{"compound": "vacancy-ordered double perovskite Cs2TiBr6", "measured": "formation enthalpy -1553 kJ/mol, or -1.788 eV/atom", "method": "GGA-PBEsol", "heat of formation [eV/atom]": -1.69}
{"compound": "TbBi2O4I", "space_group": "#123", "method": "r²SCAN", "electric field gradient Vzz at Bi [×10²¹ V/m²]": -20.4, "EFG asymmetry parameter η at the Bi site": 0.00, "absolute value of the nuclear quadrupole coupling constant of bismuth [MHz]": 208, "Bi NQR frequency ν_NQR (highest line) [MHz]": 34.6, "electric field gradient Vzz at O [×10²¹ V/m²]": 6.73, "EFG asymmetry parameter η at the O site": 0.81}
{"compound": "α-NaFeO2-type SrHfN2", "system": "europium dopant on a strontium site (Eu_{Sr})", "method": "r2SCAN with HSE06 band edges", "zero-phonon line energy E_ZPL for capture of a hole by the defect with charge 0 [eV]": 0.89, "Franck-Condon shift dFC for capture of a hole by a center of charge 0 [eV]": 0.31, "mean phonon energy ħω for hole capture at q = 0 [meV]": 36, "lower-bound Huang-Rhys factor for capture of a hole by the defect with charge 0": 8.6, "classical activation barrier to radiationless hole capture at a centre of charge 0 [eV]": 0.28, "PL band maximum ħω_max for radiative capture of a VBM hole in charge state 0 [eV]": 0.58}
{"compound": "SnHfSSe3", "space_group": "#156", "method": "rVV10", "elastic stiffness constant C33 [GPa]": 38.59, "elastic stiffness constant C44 [GPa]": 9.29, "νH": 0.259}
{"compound": "HfTi3P4", "space_group": "P3m1", "method": "r²SCAN", "DOS at EF with SOC [per eV per atom]": 0.37, "spin-orbit-corrected cohesive energy E_coh [eV/atom]": 5.53}
{"compound": "I41/a BaMoO4(101) on Cmc21 Si2N2O(110)", "method": "r2SCAN+rVV10 with HSE06 band edges", "valence band lineup (film measured from the substrate) [eV]": -1.08, "conduction band lineup (film measured from the substrate) [eV]": -2.20}
{"compound": "Ba2OIF", "space_group": "Cmme", "method": "r2SCAN+rVV10", "calculated lowest direct bandgap [eV]": 4.01, "calculated electronic band gap Eg with SOC included [eV]": 3.92}
{"compound": "Ni(001) on CaO(001) (rock salt structure)", "method": "r2SCAN+rVV10 with HSE06 band edges", "n-type SBH [eV]": 2.56}
{"compound": "Na4ReO5", "space_group": "P-1", "method": "r2SCAN shifted to the HSE06 gap", "refractive index n (λ → ∞)": 2.05, "electronic contribution to the dielectric constant": 4.19, "n(589 nm)": 1.68, "long-wavelength birefringence": 0.137, "birefringence at 589 nm": 0.727, "lowest photon energy with direct absorption coefficient α_dir ≥ 1 μm⁻¹ [eV]": 1.71}
{"compound": "NbRhIrGa", "space_group": "#119", "method": "r²SCAN", "unscreened free-carrier plasma energy ħω_p [eV]": 2.96, "lowest bare plasma energy over all polarisations [eV]": 2.11, "lowest volume plasmon energy Ep [eV]": 14.70, "solar-weighted absorptance of an optically thick sample [%]": 45, "T_vis of a 10 nm film [%]": 16, "spectral width of the indefinite-permittivity range [eV]": 0.00}
{"compound": "SrSeO4", "space_group": "Cmcm", "measured": "SrSeO4 (orthorhombic): density 4.25 g/cm³ (298 K)", "method": "r²SCAN", "modulus of rigidity (G) [GPa]": 21.8, "modulus of elasticity [GPa]": 57.3, "ν": 0.32, "density [g/cm3]": 4.03, "B [GPa]": 51.7, "universal elastic anisotropy (AU)": 4.7}
{"compound": "Pr3Cu4Sn4", "space_group": "#71", "method": "r²SCAN", "volume [A^3/atom]": 22.2}